HSE06 hybrid DFT gives the (10-1) surface of BiSc3S6 in P21/m (ending in S over Sc, from the bulk band edges) an E_vac − E_VBM of 6.31 eV.
r2SCAN meta-GGA gives the (10-14) surface of GaAlF6 in R-3 (ending in 2 F over GaAlF2, from the bulk band edges) an E_vac − E_VBM of 12.69 eV.
r2SCAN meta-GGA gives the (100) face of orthorhombic In₂Mo₃O₁₂ (O termination above O and MoO, from the bulk band edges) an E_vac − E_VBM of 8.75 eV.
HSE06 hybrid DFT predicts that the (010) surface of Ag2ZnFeF7 in Imma (ending in half a plane of F over half a plane of AgZn, half a plane of F and 2 F, from the bulk band edges) has an E_vac − E_VBM of 7.33 eV.
r2SCAN+rVV10 predicts that the (011) face of Th(C₂O₄)₂·2H₂O in C2/c (4 O termination above O, from the bulk band edges) has an E_vac − E_VBM of 7.63 eV.
r2SCAN meta-GGA gives the (120) surface of Na2BiSbSe4 in P21/c an E_vac − E_VBM of 5.13 eV.
HSE06 hybrid DFT gives the (010) face of Sr₂GeSe₂S₂ in Ama2 (half a layer of Sr termination above S, from the bulk band edges) an E_vac − E_VBM of 4.89 eV.
optB88-vdW predicts that the (110) face of monoclinic ZrO₂ (10.9 Å slab) has an E_vac − E_VBM of 6.17 eV.
r2SCAN meta-GGA predicts that the (010) face of Tl₂Ta₃NbO₁₁ in C222₁ has an E_vac − E_VBM of 6.44 eV.
HSE06 hybrid DFT predicts that the (011̄2) face of 1:2 ordered perovskite Ba₃CoNb₂O₉ (half a layer of O termination above BaNbO, from the bulk band edges) has an E_vac − E_VBM of 5.59 eV.
r2SCAN meta-GGA predicts that the (100) face of SrZnOTe in Cmc2₁ (6.4 Å slab) has an E_vac − E_VBM of 5.01 eV.
r2SCAN+rVV10 predicts that the (010) face of AlSI in Pca2₁ has an E_vac − E_VBM of 6.61 eV.
r2SCAN meta-GGA predicts that the (101) face of FePdTeO₆ in P4₂nm (FeO termination above O, from the bulk band edges) has an E_vac − E_VBM of 5.86 eV.
r2SCAN+rVV10 predicts that the (0001) face of Bi₂Se₃ in R3̄m has an E_vac − E_VBM of 5.89 eV.
HSE06 hybrid DFT predicts that the (111) face of La₂NiMnO₆ in P2₁/c (2 O termination above 2 O and O, from the bulk band edges) has an E_vac − E_VBM of 6.57 eV.
r2SCAN meta-GGA gives the (131) face of HfGeO₄ in Cmmm an E_vac − E_VBM of 6.92 eV.
r2SCAN meta-GGA predicts that the (100) face of MgGa₂TeO₆ in C2/c (Ga termination above O, from the bulk band edges) has an E_vac − E_VBM of 6.13 eV.
HSE06 hybrid DFT gives the (010) face of Ba₃CaO₄ in Amm2 (half a layer of Ba termination above O, from the bulk band edges) an E_vac − E_VBM of 3.38 eV.
r2SCAN meta-GGA predicts that the (210) face of Mg₆HfS₈ in Fm3̄m (HfS₂ (out of Mg₂HfS₄) termination above Mg₄S₄, from the bulk band edges) has an E_vac − E_VBM of 6.10 eV.
r2SCAN meta-GGA gives a (101̄0) surface slab of Na₃Ba₃AsSb₂ (slab thickness of about 7 Å, indexed in the ordered cell, Ba atoms nearest the surface replaced with Ca) an E_vac − E_VBM of 3.66 eV.
HSE06 hybrid DFT gives the (001) face of beta-Ba₂TiO₄ (Ba termination above O, from the bulk band edges) an E_vac − E_VBM of 5.05 eV.
r2SCAN meta-GGA predicts that the (40-1) surface of MgGa4O7 in C2/c (ending in MgGa4O7 over MgGa4O7, from the bulk band edges) has an E_vac − E_VBM of 7.81 eV.
r2SCAN+U gives the (100) surface of MnNbF6 in Fm-3m (ending in F over MnNbF4, from the bulk band edges) an E_vac − E_VBM of 4.72 eV.
r2SCAN+rVV10 gives the (010) face of P₂Cl₄ in P1̄ an E_vac − E_VBM of 5.89 eV.